At the r2SCAN meta-GGA level, SrLuIO6 [P-31c] shows a me* of 0.68 mₑ.

At the r2SCAN+rVV10 level, Br6 Ge1 Np1 [C2/m, no. 12] shows a me* of 7.30 mₑ.

At the r2SCAN+U+rVV10 level, KPb2CrBr8 [P2/m] shows a me* of 3.50 mₑ.

According to r2SCAN+rVV10, C10H8Cu2N8 [P21/c] has a me* of 2.80 mₑ.

According to r2SCAN+rVV10, CsTb2Ag3Te5 [Cmcm] has a me* of 0.55 mₑ.

According to HSE06 hybrid DFT, Be2Si2Bi3Sb [C2] has a me* of 0.16 mₑ.

At the r2SCAN+rVV10 level, Cu1 K2 S4 V1 [Fddd, no. 70] shows a me* of 2.90 mₑ.

At the r2SCAN meta-GGA level, As2 Na1 Nb1 O7 [P1, no. 1] shows a me* of 4.40 mₑ.

According to DFT-LDA, Cl4 H2 Si2 [P21/c, no. 14] ([001] axis strained by +1.5%, remaining dimensions unchanged) has a me* of 1.63 mₑ.

According to r2SCAN+rVV10, SrMg2I6 [C2/m] has a me* of 0.63 mₑ.

At the r2SCAN+rVV10 level, TlPb2Br5 [I4/mcm] shows a me* of 0.71 mₑ.

At the r2SCAN+U+rVV10 level, Cl6 Mn2 V1 [C2/m, no. 12] shows a me* of 2.30 mₑ.

At the GGA-PBEsol level, C7 Ge3 Hf1 Si3 [Cm, no. 8] (remark: doubtful) shows a me* of 0.43 mₑ.

At the r2SCAN meta-GGA level, Cu2 Eu1 S4 Si1 [I-42m, no. 121] shows a me* of 0.52 mₑ.

According to r2SCAN meta-GGA, Ca2PI [P-3m1] has a me* of 0.64 mₑ.

At the r2SCAN meta-GGA level, Li3 P1 Se4 [Pmn21, no. 31] ((010) biaxial strain, ε∥ = -2.4%, ε⊥ = 0) (remark: doubtful) shows a me* of 0.87 mₑ.

According to optPBE-vdW, HfVBr6 [P-31m] has a me* of 0.97 mₑ.

At the r2SCAN meta-GGA level, Ag2 Al1 Ga1 O4 [I-4, no. 82] shows a me* of 0.31 mₑ.

According to GGA-PBEsol, Ca5Bi2O2 [P4/mmm] has a me* of 0.17 mₑ.

According to SG4, Br2 Pt1 Se6 [P-1, no. 2] has a me* of 0.91 mₑ.

According to r2SCAN+rVV10, Cr1 O3 [C2/c, no. 15] has a me* of 13.00 mₑ.

At the r2SCAN meta-GGA level, CuZnGe2O6 [C2/c] shows a me* of 7.00 mₑ.

According to r2SCAN+D3(BJ), CuZrF6 [I4/m] (remark: doubtful) has a me* of 1.63 mₑ.

At the r2SCAN+rVV10 level, Al1 Bi2 Br1 Cl4 Te2 [C2/c, no. 15] shows a me* of 0.24 mₑ.